Computed values

Crystal & Space group & Method & Result \\
\hline
Mn$_{4}$Fe$_{3}$Ni & I4/mmm, No. 139 & r2SCAN & conventional cell volume (16 atoms) 190.6 Å³ \\
1T-TiS$_{2}$ & - & rev-vdW-DF2 & conventional cell volume 56.43 Å³; number of atoms in the cell 3 \\
Bi$_{3}$Sb$_{3}$S$_{4}$Te$_{5}$ & P1, No. 1 & r2SCAN+D3(BJ) & conventional cell volume (Z = 1) 450.3 Å³; volume per atom 30.02 Å³ \\
GaAl$_{5}$P$_{6}$ & C222, No. 21 & GFN1-xTB (tight binding) & conventional cell volume 518.5 Å³; number of atoms in the cell 24 \\
B3 ZnO & - & PBEsol+D3 & conventional cell volume (8 atoms) 93.57 Å³ \\
MgAu$_{14}$Zn & P4/mmm, No. 123 & r2SCAN & conventional cell volume 275.8 Å³; number of formula units Z 1 \\
Ni$_{3}$Zn & Pm$\bar{3}$m, No. 221 & PBEsol & conventional cell volume (4 atoms) 43.71 Å³ \\
SrCa2Ga4 & Immm & HSEsol & conventional cell volume 360.5 Å³; number of atoms in the cell 14; volume per atom 25.75 Å³ \\
In4HgTe3 & P2/c & PBEsol & conventional cell volume 461.8 Å³; number of formula units Z 2 \\
GdMnCl & P6$_{3}$/mmc, No. 194 & PBE & conventional cell volume 296.3 Å³; number of formula units Z 4; volume per atom 24.69 Å³ \\
SrSiN$_{2}$ & I$\bar{4}$2d, No. 122 & revM06 & conventional cell volume (16 atoms) 208.8 Å³ \\
TlBr & Cmcm, No. 63 & LDA & conventional cell volume 243.8 Å³; number of formula units Z 4; volume per atom 30.47 Å³ \\
BiAsO$_{4}$ & Cmcm, No. 63 & vdW-DF-cx & conventional cell volume 349.0 Å³; number of atoms in the cell 24; volume per atom 14.54 Å³ \\
NbSnS$_{3}$Se & Pm, No. 6 & r2SCAN+rVV10 & conventional cell volume 138.1 Å³; number of formula units Z 1; volume per atom 23.02 Å³ \\
Mg2BeHgZn2S6 & C2 & PET-OMAD-S (machine-learned potential) & conventional cell volume 483.1 Å³; number of formula units Z 2 \\
Si3(BO3)4 & I-43d & r2SCAN & conventional cell volume 1053 Å³; number of atoms in the cell 76; volume per atom 13.86 Å³ \\